Calculated properties

According to PBEsol, TaVN in P4/nmm has a unit-cell volume (Z = 2) of 68.24 Å³. According to r2SCAN, lanthanum tantalate (LaTaO4) in C2/c, monoclinic has a unit-cell volume (24 atoms) of 331.2 Å³. According to PBEsol, Ca2HgN in P-3m1, trigonal has a volume of the conventional unit cell (Z = 1) of 84.72 Å³. According to PET-OMat-S (machine-learned potential), BeMg3O4 in I-42m has a cell volume V (16 atoms) of 172.3 Å³. At the r2SCAN level, Ba2Ni2US5 in C2/m, monoclinic shows a conventional cell volume (20 atoms) of 453.6 Å³. According to r²SCAN+rVV10, tiemannite (mercury selenide) has a volume of the conventional unit cell (Z = 4) of 232.0 Å³. According to r2SCAN, Al10N8AsP in C222, orthorhombic has a conventional cell volume (40 atoms) of 484.6 Å³. At the PBE level, TaW4Ti3 in Cmmm, orthorhombic shows a cell volume of 266.1 Å³, a number of atoms in the cell of 16 and a volume per atom of 16.63 Å³.